- Ag9La11Rh4 [Cmmm]: r²SCAN DOS at E_F 0.89 per eV per atom
- Ca2Cu2MnPd5 [P4/mbm]: r²SCAN DOS at E_F 0.27 per eV per atom
- Al4Ni2PdRu [R-3m]: r²SCAN DOS at E_F 0.46 per eV per atom
- CrP [Pnma]: r²SCAN DOS at E_F 0.21 per eV per atom
- AsGeTa [P4/nmm]: r²SCAN DOS at E_F 0.26 per eV per atom
- DyNiB4 [I4/mmm]: r²SCAN DOS at E_F 0.28 per eV per atom
- L12-ordered CuPt3: r²SCAN DOS at E_F 0.79 per eV per atom
- BiIrLa3O [P21/m]: r²SCAN+rVV10 DOS at E_F 0.61 per eV per atom
- Ca3ZnSn2 [Pnma]: r²SCAN DOS at E_F 0.40 per eV per atom
- Al3Cu2Hf2NiSc [Amm2]: r²SCAN DOS at E_F 0.51 per eV per atom
- Ag4SF2 [P21/m]: r²SCAN DOS at E_F 0.014 per eV per atom
- Zr3Mn2 [C2/c]: r²SCAN DOS at E_F 0.98 per eV per atom
- Fe3Ni12Ru [P4/mmm]: r²SCAN DOS at E_F 0.69 per eV per atom
- LaRuIn [C2/m]: r²SCAN DOS at E_F 0.54 per eV per atom
- B4Co4Y [P42/nmc]: r²SCAN DOS at E_F 0.38 per eV per atom
- CrMo4W7 [P1]: r²SCAN DOS at E_F 0.45 per eV per atom
- CoSi3Sm [I4mm]: r²SCAN DOS at E_F 0.32 per eV per atom
- Cu4Se5S [Pmmn]: r²SCAN DOS at E_F 0.64 per eV per atom
- Co6LiP4 [P-6m2]: r²SCAN DOS at E_F 0.34 per eV per atom
- CuGe2Ti [P4/nmm]: r²SCAN DOS at E_F 0.50 per eV per atom
- SrLaSn2 [P4/mmm]: r²SCAN DOS at E_F 0.54 per eV per atom
- Al2InMg5 [I4/mcm]: r²SCAN DOS at E_F 0.37 per eV per atom
- La3PtSb [Pnma]: r²SCAN+rVV10 DOS at E_F 0.68 per eV per atom
- V4CrAl [C2/m]: r²SCAN DOS at E_F 0.72 per eV per atom